Calculated properties

We ran r2SCAN+rVV10 on amorphous Si61Al15Mg13B11 oxynitride with 46% N (remark: a learned potential made the glass) and found that its vibrational contribution to the entropy at room temperature is 1.46 k_B per atom and its zero-point energy (ZPE) is 105 meV per atom.
We ran r2SCAN+rVV10 on orthorhombic Ba₂GaInSe₅ in Cmc2₁ and found that its isochoric molar heat capacity at 50 K is 101.7 J/(mol K), its isochoric molar heat capacity at 100 K is 171.0 J/(mol K), its isochoric molar heat capacity at 200 K is 207.9 J/(mol K), its isochoric molar heat capacity at 298 K is 216.9 J/(mol K), its isochoric molar heat capacity at 600 K is 222.3 J/(mol K) and its isochoric molar heat capacity at 1000 K is 224.1 J/(mol K).
We ran r²SCAN on hexagonal GaIrTa in P-62m and found that its energy above the convex hull is 0.0 meV per atom, its E_coh is 6.59 eV per atom, its DOS at the Fermi level is 0.35 per eV per atom, its bare electronic specific heat coefficient γ is 2.46 mJ/(mol K²), its theoretical density is 15.91 g/cm3 and its heat of formation with spin-orbit effects included is -0.614 eV per atom.
Measurements on Be2O4Si (R-3) find a heat capacity of 22.84 cal/(mol K) (phenacite, 298 K). When rhombohedral Be₂O₄Si in R-3 is calculated with r²SCAN, the isochoric molar heat capacity at 50 K is 2.8 J/(mol K), the isochoric molar heat capacity at 100 K is 18.2 J/(mol K), the isochoric molar heat capacity at 200 K is 59.5 J/(mol K), the isochoric molar heat capacity at 298 K is 94.5 J/(mol K), the isochoric molar heat capacity at 600 K is 144.9 J/(mol K) and the isochoric molar heat capacity at 1000 K is 162.4 J/(mol K).
We ran r²SCAN on tetragonal AgCu₂InS₄ in I-42m and found that its energy above the convex hull is 52 meV per atom, its E_coh is 3.49 eV per atom, its DOS at the Fermi level is 0.78 per eV per atom, its bare electronic specific heat coefficient γ is 14.72 mJ/(mol K²) and its theoretical density is 4.83 g/cm3.
We ran r²SCAN on La6Co13Sb in I4/mcm and found that its energy above the convex hull is 16 meV per atom, its E_coh is 4.56 eV per atom, its DOS at the Fermi level is 0.70 per eV per atom, its bare electronic specific heat coefficient γ is 33.0 mJ/(mol K²), its theoretical density is 7.54 g/cm3 and its heat of formation with spin-orbit effects included is -0.179 eV per atom.
When monoclinic Al₄Co in C2/m is calculated with PBEsol+DMFT, the γ_el is 3.460 mJ/(mol K²).
When hexagonal In₃Mg₃Pd₂Pt in P-62m is calculated with r²SCAN, the energy above the convex hull is 41 meV per atom, the E_coh is 3.49 eV per atom, the DOS at the Fermi level is 0.31 per eV per atom, the bare electronic specific heat coefficient γ is 6.66 mJ/(mol K²), the theoretical density is 8.30 g/cm3 and the heat of formation with spin-orbit effects included is -0.574 eV per atom.